DFT results

We ran r2SCAN on BaAg2SnS4 in I222 and found that its volume of the unit cell is 406.6 Å³ and its number of formula units Z is 2.

We ran PET-OMat-S (machine-learned potential) on wurtzite cadmium telluride and found that its unit cell volume (Z = 2) is 145.5 Å³.

We ran PBEsol on SiGe in P63/mmc and found that its unit cell volume is 70.29 Å³ and its number of atoms in the cell is 4.

We ran r2SCAN on La3AuS6 in P-1, triclinic and found that its unit cell volume is 260.4 Å³ and its number of atoms in the cell is 10.

We ran r2SCAN on CuAuSi2 in P2/m, monoclinic and found that its unit cell volume (Z = 1) is 68.80 Å³.

We ran HSE06 on Au2SbCuIn2 in P-4m2 and found that its cell volume V (6 atoms) is 136.0 Å³.

We ran PBEsol on SrMgBiH in P3m1, trigonal and found that its conventional cell volume is 94.36 Å³, its number of formula units Z is 1 and its volume per atom is 23.59 Å³.

When InGaAlSb3 in Cm is calculated with PBEsol, the unit cell volume is 738.0 Å³ and the number of formula units Z is 4.

We ran rigid-ion Morse (force field) on BaSr2CaO4 in Cmmm, orthorhombic and found that its unit cell volume is 270.2 Å³ and its number of atoms in the cell is 16.

When Hf15TaO32 in P1 is calculated with r2SCAN, the unit cell volume (48 atoms) is 552.5 Å³.

When L11 PtCu is calculated with BEEF-vdW, the unit cell volume (hexagonal axes, 6 atoms) is 85.85 Å³.

We ran PBEsol on Sn2GeTe3 in P-3m1 and found that its cell volume is 175.5 Å³ and its number of atoms in the cell is 6.

When magnesium silicon phosphide (MgSiP2) in Pna2_1, orthorhombic is calculated with MACE-MPA-0 (machine-learned potential), the unit-cell volume is 339.0 Å³ and the number of atoms in the cell is 16.

When GeGa2Te4 in I-4m2, tetragonal is calculated with PBEsol, the unit cell volume (14 atoms) is 370.9 Å³.

When LiCo2Si in Fm-3m, cubic is calculated with LDA, the unit cell volume (16 atoms) is 153.9 Å³.

We ran MACE-MPA-0 (machine-learned potential) on Sc6Ru3Ir2 in Immm, orthorhombic and found that its cell volume is 394.5 Å³ and its number of formula units Z is 2.

When V6NiP in P-3 is calculated with PET-OMat-S (machine-learned potential), the volume of the conventional unit cell is 301.2 Å³, the number of atoms in the cell is 24 and the volume per atom is 12.55 Å³.

When mercury selenide (HgSe) in Cmc2_1, orthorhombic is calculated with r2SCAN, the unit cell volume (Z = 4) is 236.7 Å³.

We ran optB88-vdW on B20 RuGe in P2_13, cubic and found that its cell volume (Z = 4) is 119.0 Å³ and its volume per atom is 14.88 Å³.

When scheelite-type barium molybdate is calculated with MS-PBEl, the conventional cell volume is 418.5 Å³ and the number of atoms in the cell is 24.

We ran PBEsol on GaAlSb2 in P-4m2, tetragonal and found that its unit-cell volume is 115.3 Å³ and its number of formula units Z is 1.

When Cu15Al16RhTe16S16 in P1, triclinic is calculated with B3LYP, the conventional cell volume is 1539 Å³, the number of formula units Z is 1 and the volume per atom is 24.04 Å³.

We ran r2SCAN on Cd2OSe in P4/nmm, tetragonal and found that its unit cell volume (Z = 2) is 152.1 Å³.

When trigonal selenium is calculated with PBE+D3(BJ), the conventional cell volume (3 atoms) is 73.27 Å³ and the volume per atom is 24.42 Å³.